Computed values

Ca<sub>2</sub>ZnAs<sub>2</sub> in Cmc2<sub>1</sub>, no. 36 was studied in r²SCAN, where its electron band mass equals 0.35 mₑ.

K on Ba's site in Ba4Sn3O10 in I4/mmm (site 4e at 0 0 0.3) was studied in r2SCAN with HSE06 band edges, where its E(-/0) - E<sub>VBM</sub> equals 0.71 eV and its E<sub>CBM</sub> - E(-/0) equals 2.42 eV.